First-principles data

According to DFT (r2SCAN), GaRh6Mo (P4/mmm) has a shortest Rh–Rh bond length of 2.67 Å, a Mo–Rh nearest-neighbor distance of 2.68 Å and a Rh–Ga nearest-neighbor distance of 2.70 Å.

At the DFT (r2SCAN) level, AlPt4Mg2Y (R-3m) shows a stiffness matrix element C11 of 213 GPa, a stiffness matrix element C12 of 109 GPa, a stiffness matrix element C13 of 97.0 GPa, a stiffness matrix element C33 of 124 GPa, a stiffness matrix element C44 of 28.8 GPa and a stiffness matrix element C14 of -19.7 GPa.

According to DFT (r2SCAN), InMg2Y2 (R-3m) has a C_abs/V of a small sphere in water (400–700 nm) of 23 μm²/μm³ and a C_abs/V of a small sphere in water (700–1350 nm) of 7.2 μm²/μm³.

At the DFT (r2SCAN) level, Rb2Ga4O7 (P-31m) shows a V/N of 12.3 Å3/atom.

At the DFT (r2SCAN) level, Cu2CoMo (P4/mmm) (using the MoCoNi2 cell parameters) shows a calculated band gap of 0.00 eV.

At the DFT (r2SCAN) level, zinc-blende BeSe (F-43m) shows a G of 57 GPa and an E of 138 GPa.

At the DFT (r2SCAN) level, YRhAs (Pnma) shows an average interband contribution to Im(ε) in the 800–2500 nm range of 17.

At the r2SCAN+SOC level, holes in SnZrBa2O6 (Fm-3m) shows a highest power factor normalised by the relaxation time at 300 K of 35 ×10¹⁰ W/(m K² s), a highest power factor normalised by the relaxation time at 600 K of 61 ×10¹⁰ W/(m K² s) and a highest power factor normalised by the relaxation time at 900 K of 73 ×10¹⁰ W/(m K² s).